Calculated properties

Compound	Space group	Theory	Result
orthorhombic dysprosium zinc sulfide (Dy2ZnS4)	Pnma, orthorhombic	r2SCAN	average volume of dysprosium atoms by Bader partitioning 15.8 Å³; average volume of zinc atoms by Bader partitioning 13.4 Å³; average volume of sulfur atoms by Bader partitioning 30.6 Å³
Mg6PtAg	R-3m	r2SCAN	average volume of magnesium atoms by Bader partitioning 7.5 Å³; average volume of platinum atoms by Bader partitioning 54.5 Å³; average volume of silver atoms by Bader partitioning 47.6 Å³